DFT results

1. Sr4SbPO (space group I4mm, No. 107): r²SCAN+rVV10 and r²SCAN single-crystal elastic constant C11 98.8 GPa, single-crystal elastic constant C12 26.9 GPa, single-crystal elastic constant C13 25.6 GPa, single-crystal elastic constant C33 81.3 GPa, single-crystal elastic constant C44 29.0 GPa, single-crystal elastic constant C66 34.4 GPa
2. RbAuTe (space group Pmma, No. 51): r²SCAN+rVV10 single-crystal elastic constant C44 5.6 GPa, single-crystal elastic constant C55 18.6 GPa, single-crystal elastic constant C66 10.4 GPa
3. AgCrF6 (space group P-1, No. 2): r²SCAN+U single-crystal elastic constant C11 64.3 GPa, single-crystal elastic constant C12 9.7 GPa, single-crystal elastic constant C13 29.7 GPa, single-crystal elastic constant C22 41.5 GPa, single-crystal elastic constant C23 21.8 GPa, single-crystal elastic constant C33 68.7 GPa
4. beta-K2AgF4: DFT-r2SCAN single-crystal elastic constant C11 51.3 GPa, single-crystal elastic constant C12 26.4 GPa, single-crystal elastic constant C13 28.9 GPa, single-crystal elastic constant C22 48.1 GPa, single-crystal elastic constant C23 24.5 GPa, single-crystal elastic constant C33 62.0 GPa
5. PtAu2Sn4 (space group C2/m, No. 12): DFT-r2SCAN single-crystal elastic constant C44 34.8 GPa, single-crystal elastic constant C55 41.1 GPa, single-crystal elastic constant C66 34.6 GPa, single-crystal elastic constant C15 -14.2 GPa, single-crystal elastic constant C25 1.9 GPa, single-crystal elastic constant C35 7.9 GPa
6. Ti2Rh (space group Cmcm, No. 63): DFT-r2SCAN single-crystal elastic constant C11 206 GPa, single-crystal elastic constant C12 125 GPa, single-crystal elastic constant C13 143 GPa, single-crystal elastic constant C22 268 GPa, single-crystal elastic constant C23 123 GPa, single-crystal elastic constant C33 269 GPa
7. Ca2NiNbO6 (space group P2_1/m, No. 11): r²SCAN+U single-crystal elastic constant C46 -0.3 GPa
8. Y2IrGeSi (space group C2/m): DFT-r2SCAN single-crystal elastic constant C11 191 GPa, single-crystal elastic constant C12 81.6 GPa, single-crystal elastic constant C13 49.5 GPa, single-crystal elastic constant C22 221 GPa, single-crystal elastic constant C23 60.2 GPa, single-crystal elastic constant C33 202 GPa